CrCm₆Si₂S₁₄ in P3 / r2SCAN / Si–S nearest-neighbor distance 2.09 Å / Cr–S nearest-neighbor distance 2.55 Å / dNN(Cm–S) 2.78 Å
SrCa7Mn6Fe2O24 in Amm2 / HSE06 / highest Fe on-site moment magnitude within atom-centered spheres 3.46 μ_B / highest Mn on-site moment magnitude within atom-centered spheres 2.66 μ_B
InAlSb₂ in I4̄2d, (001) facet, top layer half a plane of Sb, then InAl, from the bulk band edges / HSE06 / E_vac − E_CBM 3.7 eV
Zn7Mo6O24 in P-1 / r2SCAN+U / elastic stiffness C44 21.2 GPa / elastic stiffness C55 24.4 GPa / elastic stiffness C66 28.6 GPa / elastic stiffness C14 0.9 GPa / elastic stiffness C15 -10.8 GPa / elastic stiffness C16 -0.5 GPa
AlZn₇S₅Te₃ in P1, middle pair / MS-B86bl (remark: doubtful: it includes the strain energy of another functional's geometry) / defect pairing energy (negative when pairing is favourable) 0.055 eV
Li2Tl2MgF6 in R-3m / r2SCAN / Li–F nearest-neighbor distance 1.78 Å / Mg–F nearest-neighbor distance 2.00 Å / Tl–F nearest-neighbor distance 2.74 Å
Ga₇Te₁₀ in R32 / r2SCAN+rVV10 / compression modulus 25 GPa
NiAl2 in Cmmm / HSE06 / electronic density of states near the Fermi level (within about 0.2 eV) 0.321 states/eV per atom
Sc₂PSbO₈ in Cmmm / SevenNet-0 (machine-learned potential) / ΔHf -2.4 eV/atom
In₂Te₂S in Imm2, at 300 K / r2SCAN+rVV10 / frequency at which the normalised accumulated lattice thermal conductivity for 100 nm crystallites reaches 50% 37 cm-1 / frequency at which the normalised accumulated lattice thermal conductivity for 100 nm crystallites reaches 90% 74 cm-1
Ba₅P₂O in Pnma / r2SCAN+rVV10 / ΔHf -1.4 eV/atom
hafnium titanate (HfTiO₄) in P2/c, Al_Hf / HSE06 (remark: further charges may be stable) / (0/-1) defect level above the top of the valence band 0.85 eV / (0/-1) defect level below the bottom of the conduction band 3.98 eV
Fm-3m NbC(100) on I4/mmm ZrAl3(001) / r2SCAN+rVV10 / interface separation energy 2.18 J/m2 / shortest interfacial contact distance 2.12 Å / contact potential difference V_CPD -0.61 eV
UGa₃ in Pm3̄m / r2SCAN / maximum local spin magnetic moment μ_spin within a sphere 2.22 μ_B; vs lab value: ordered moment = 0.82 μB (AuCu3 type, for U)
rubidium tribromoplumbate (RbPbBr₃) in Pnma / HSE06@PBE / theoretical Eg^dir 3.729 eV
Y4Zr3O12 in P-1, N on O's site, site 2i at 0.17 0.43 0.57 / r2SCAN with HSE06 band edges / unpaired electron count at charge +3 0.00 / unpaired electron count at charge +2 1 / unpaired electron count at charge +1 0.00 / unpaired electron count at charge -1 0.00
AgScSnS4 in Imma, electrons / HSE06 + SOC / Seebeck coefficient S at T = 300 K and doping concentration 1e+18 cm⁻³ -306 uV/K / Seebeck coefficient S at T = 300 K and doping concentration 1e+19 cm⁻³ -133 uV/K / Seebeck coefficient S at T = 300 K and doping concentration 1e+20 cm⁻³ -37 uV/K
MgAl₂Si₆O₁₆ in P1 / r2SCAN / Si–O nearest-neighbor distance 1.57 Å / Al–O nearest-neighbor distance 1.70 Å / Mg–O nearest-neighbor distance 2.01 Å
Zr₅Sn₃B in P6₃/mcm, (112̄0) facet, top layer Zr, then 2 Sn / r2SCAN / outward relaxation of surface Zr atoms relative to the slab center -0.24 Å
NaMnPuCl₆ in P3̄1c / r2SCAN+U / energy above the hull (EAH) 21 meV/atom / ρ 3.66 g/cm3
MgCd3S3Se in P3m1, at 1 GPa / PBEsol / lowest zone-centre optic mode frequency (negative when imaginary) 31.49 cm-1
TeSe₂ in R3̄m, Sb_Te / r2SCAN+rVV10 with HSE06 band edges (remark: further charges may be stable) / (+1/-1) defect level above the top of the valence band 0.25 eV / (+1/-1) defect level below the bottom of the conduction band 0.15 eV
LaBiS₃ in P2₁/m / r2SCAN + SOC (remark: The undoped crystal's own electrons and holes change the coefficient by 10 μV/K or more up to 10¹⁸ per cm³ at 900 K, and the second set's often at heavier doping and lower temperature too. Those values hang on the gap, and on giving electrons and holes the same relaxation time. r2SCAN usually makes a gap too narrow. HSE06 gives these bands a gap of 1.32 eV) / thermoelectric power of the undoped crystal along its lowest-resistivity direction at 600 K -639 uV/K / thermoelectric power of the undoped crystal along its lowest-resistivity direction at 900 K -443 uV/K / intrinsic thermopower along the second most conductive direction at 600 K 174 uV/K / intrinsic thermopower along the second most conductive direction at 900 K 278 uV/K / intrinsic thermopower along the third most conductive direction at 600 K -71 uV/K / intrinsic thermopower along the third most conductive direction at 900 K -50 uV/K
MgWO4 in Pbcn / r2SCAN / electron DOS effective mass 10 m₀ / effective density of states in the conduction band at 300 K 8e+20 per cm³ / splitting between the lowest and second-lowest conduction bands 0.00 eV / effective mass (holes) 2.7 m₀ / hole DOS effective mass 4.5 m₀ / 300 K effective density of valence-band states NV 2.4e+20 per cm³